First-principles data

formula & space group & method & p-type doping limit above the VBM [eV] & n-type pinning energy below the conduction band minimum [eV] \\
\hline
Lu2ZrO5 & Cmcm & r2SCAN with HSE06 band edges & 2.10 & 0.85 \\
Sr5SeS4 & C2/m & r2SCAN+rVV10 with HSE06 band edges & -0.37 & -1.43 \\
B1 YN & - & r2SCAN with HSE06 band edges & 0.05 & -2.58 \\
Ba5Pt2O9 & P321 & r2SCAN with HSE06 band edges & 0.96 & 1.83 \\